Simulation summary

La4N2Se3 (C2/c, no. 15), native La interstitial by r2SCAN+rVV10 with HSE06 band edges (remark: further charges may be stable) -> PL band width W(300 K) for hole capture by the +2 state 0.28 eV
LiPrO2 (P21/c, no. 14), substitutional N on the O site, on the 4e position, fractional coordinates 0.41, 0.24, 0.98 by r2SCAN with HSE06 band edges -> photoluminescence linewidth at 300 K for recombination of a conduction-band electron with the defect in charge state 0 0.59 eV
tetragonal hafnium(IV) oxide, substitutional Nb on the Hf site by r2SCAN with HSE06 band edges -> PL band width W(300 K) for hole capture by the 0 state 0.68 eV
BaSnF6 (R-3), interstitial Sn by r2SCAN with HSE06 band edges (remark: further charges may be stable) -> PL band width W(300 K) for hole capture by the 0 state 0.70 eV
CdPtGeO5 (C2/c), In on Cd's site by r2SCAN with HSE06 band edges (remark: further charges may be stable) -> PL band width W(300 K) for hole capture by the 0 state 0.56 eV
Na3AsS3 (trisodium trithioarsenite) (P213, no. 198), substitutional Se on the As site by r2SCAN with HSE06 band edges (remark: further charges may be stable) -> photoluminescence linewidth at 300 K for recombination of a conduction-band electron with the defect in charge state 0 0.52 eV
karrooite (magnesium dititanate) (Cmcm, no. 63), native O interstitial by r2SCAN with HSE06 band edges (remark: further charges may be stable) -> photoluminescence linewidth at 300 K for recombination of a conduction-band electron with the defect in charge state +1 0.86 eV
Ba2AsSe3Br (Pnma, no. 62), Se antisite on the Br site by r2SCAN+rVV10 with HSE06 band edges (remark: further charges may be stable) -> photoluminescence linewidth at 300 K for recombination of a conduction-band electron with the defect in charge state 0 0.35 eV
Mg3TeO6 (magnesium orthotellurate) (R3, no. 146), O vacancy, crystallographic site 9b, atomic coordinates (0.05, 0.37, 0.28) by r2SCAN with HSE06 band edges (remark: further charges may be stable) -> photoluminescence linewidth at 300 K for recombination of a conduction-band electron with the defect in charge state +2 0.81 eV
Ba3NF3 (P21/m), interstitial F by r2SCAN with HSE06 band edges (remark: further charges may be stable) -> photoluminescence linewidth at 300 K for recombination of a conduction-band electron with the defect in charge state 0 0.45 eV
wurtzite gallium mononitride (P63mc, no. 186), substitutional Mg on the Ga site by DD-RSH-CAM -> photoluminescence linewidth at 300 K for recombination of a conduction-band electron with the defect in charge state 0 0.48 eV
1:2 ordered perovskite barium magnesium tantalum oxide, substitutional F on the O site, 6i position, fractional coordinates 0.17, 0.83, 0.68 by r2SCAN with HSE06 band edges (remark: further charges may be stable) -> PL band width W(300 K) for hole capture by the 0 state 0.66 eV
Ca2MgO3 (P-3m1, no. 164), native O interstitial by r2SCAN with HSE06 band edges (remark: further charges may be stable) -> PL band width W(300 K) for hole capture by the -2 state 0.70 eV
FeAsS (iron arsenide sulfide) (P21/c, no. 14), substitutional P on the S site by r2SCAN with HSE06 band edges -> photoluminescence linewidth at 300 K for recombination of a conduction-band electron with the defect in charge state 0 0.23 eV
BaCu2GeS4 (P3121, no. 152), substitutional Nd on the Cu site by r2SCAN with HSE06 band edges (remark: further charges may be stable) -> photoluminescence linewidth at 300 K for recombination of a conduction-band electron with the defect in charge state +1 0.38 eV
Sn5(BF4)F9 (P21/c, no. 14), substitutional Be on the B site by r2SCAN+rVV10 with HSE06 band edges -> photoluminescence linewidth at 300 K for recombination of a conduction-band electron with the defect in charge state 0 0.79 eV
GeSe2 (germanium(IV) selenide) (Fdd2, no. 43), substitutional vanadium on the Ge site, crystallographic site 16b, atomic coordinates (0.12, 0.14, -0.02) by r2SCAN+rVV10 with HSE06 band edges -> PL band width W(300 K) for hole capture by the -1 state 0.31 eV
InAsSe3 (Cmc21, no. 36), Se antisite on the In site by r2SCAN+rVV10 with HSE06 band edges (remark: further charges may be stable) -> PL band width W(300 K) for hole capture by the -1 state 0.26 eV
K6Si2O7 (P21/c, no. 14), substitutional Cl on the O site, on the 4e position, fractional coordinates 0.43, 0.66, 0.63 by r2SCAN with HSE06 band edges -> PL band width W(300 K) for hole capture by the 0 state 0.98 eV
Ag2ZnSnTe4 (I-4), Sb on Sn's site by r2SCAN+rVV10 with HSE06 band edges -> photoluminescence linewidth at 300 K for recombination of a conduction-band electron with the defect in charge state +1 0.20 eV
Sr6TiO8 (Fm-3m, no. 225), native Sr interstitial by r2SCAN with HSE06 band edges (remark: further charges may be stable) -> PL band width W(300 K) for hole capture by the +1 state 0.68 eV
AlVO4 (aluminium orthovanadate) (P-1, no. 2), Al vacancy, 2i position, fractional coordinates 0.46, 0.38, 0.71 by r2SCAN with HSE06 band edges (remark: further charges may be stable) -> photoluminescence linewidth at 300 K for recombination of a conduction-band electron with the defect in charge state -2 0.68 eV
wurtzite-stannite CZGeS, substitutional Sb on the Ge site by r2SCAN with HSE06 band edges -> photoluminescence linewidth at 300 K for recombination of a conduction-band electron with the defect in charge state +1 0.31 eV
Ba2SrWO6 (C2/m, no. 12), W antisite on the Sr site by r2SCAN with HSE06 band edges (remark: further charges may be stable) -> photoluminescence linewidth at 300 K for recombination of a conduction-band electron with the defect in charge state +5 0.39 eV
AuInS (P21/c, no. 14), In antisite on the S site by r2SCAN with HSE06 band edges (remark: further charges may be stable) -> PL band width W(300 K) for hole capture by the +2 state 0.22 eV
tetragonal lanthanum orthovanadate, native O interstitial by r2SCAN with HSE06 band edges -> PL band width W(300 K) for hole capture by the -2 state 0.72 eV
A-lanthanum sesquioxide, O vacancy, 2d (1/3, 2/3, z) with z = 0.65 by DD-RSH-CAM (remark: further charges may be stable) -> PL band width W(300 K) for hole capture by the +1 state 0.65 eV
orthorhombic silicon(IV) sulfide, substitutional P on the Si site by r2SCAN+rVV10 with HSE06 band edges -> PL band width W(300 K) for hole capture by the 0 state 0.53 eV
Rb2Cu2TiS4 (P42/mcm, no. 132), H at an interstitial site by r2SCAN with HSE06 band edges (remark: further charges may be stable) -> PL band width W(300 K) for hole capture by the -1 state 0.43 eV
Mg3N2 (Ia-3), Li on Mg's site by r2SCAN with HSE06 band edges (remark: further charges may be stable) -> photoluminescence linewidth at 300 K for recombination of a conduction-band electron with the defect in charge state 0 0.44 eV
BaIn2O4 (P21/m, no. 11), Ba vacancy by r2SCAN with HSE06 band edges -> photoluminescence linewidth at 300 K for recombination of a conduction-band electron with the defect in charge state -1 0.58 eV
Y2Te3 (diyttrium tritelluride) (R-3m, no. 166), substitutional Zr on the Y site by r2SCAN+rVV10 with HSE06 band edges (remark: further charges may be stable) -> PL band width W(300 K) for hole capture by the 0 state 0.23 eV